DFT results

Within r²SCAN, gahnite (ZnAl$_{2}$O$_{4}$) is found to have a temperature derivative of the valence band maximum energy at room temperature without thermal expansion of 0.19 meV/K, a zero-point renormalization of the valence band maximum at fixed lattice parameters of 308 meV and a VBM renormalization at room temperature without thermal expansion of 332 meV. Within r²SCAN, monoclinic BaCuSi$_{2}$P$_{3}$ [No. 11] is found to have a temperature derivative of the valence band maximum energy at room temperature without thermal expansion of 0.11 meV/K, a zero-point renormalization of the valence band maximum at fixed lattice parameters of 37 meV and a VBM renormalization at room temperature without thermal expansion of 57 meV.